Computed values

crystal & symmetry & theory & result \\
\hline
Pd5La & P6/mmm & r2SCAN & average vibrational frequency of the lanthanum atoms 77 cm-1; average vibrational frequency of the palladium atoms 132 cm-1 \\
PtTiSi & F-43m & r2SCAN & heat of formation -1.06 eV atom⁻¹ \\